Calculated properties

* HoSe2Tl [R-3m]: r²SCAN+rVV10 mean Bader charge (Tl) 0.58 e, mean Bader charge (Ho) 1.88 e, mean Bader charge (Se) -1.23 e
* Bi2Sn2Se5 [P-3m1]: r²SCAN+rVV10 mean Bader charge (Bi) 1.08 e, mean Bader charge (Sn) 0.94 e, mean Bader charge (Se) -0.81 e
* Br2PbSe6 [C2/m]: r²SCAN+rVV10 mean Bader charge (Pb) 1.11 e, mean Bader charge (Se) 0.02 e, mean Bader charge (Br) -0.61 e
* YCrW2O8 [P2/c]: r²SCAN+U mean Bader charge (Y) 2.28 e, mean Bader charge (Cr) 1.89 e, mean Bader charge (W) 2.89 e, mean Bader charge (O) -1.25 e